r²SCAN predicts that wurtzite-derived ZnTiN2 has a dh of 1.3 pC/N, an algebraically smallest principal piezoelectric strain constant under a polar-axis field of -3.1 pC/N, a maximum shear-mode piezoelectric charge coefficient of 7.7 pC/N, a maximum thickness-shear mode (TSM) coupling k² of 2.5 % and a clamped-film sensing figure of merit of 5.2 GV/m.